Computed values

monoclinic B6As5Sb (Pm) was studied in GGA-PBEsol, where its unit cell volume equals 171.9 Å³, its number of atoms in the cell equals 12 and its volume per atom equals 14.33 Å³.

Within MS-B86bl, orthorhombic Hg3SeTe2 (Imm2) is found to have a unit cell volume (Z = 2) of 402.2 Å³.

Within GGA-PBEsol, hexagonal LiNbNCl (P-6m2) is found to have a unit cell volume (Z = 2) of 104.9 Å³.

triclinic CoC2N2S2 (P-1) was studied in rVV10, where its unit cell volume (7 atoms) equals 108.1 Å³.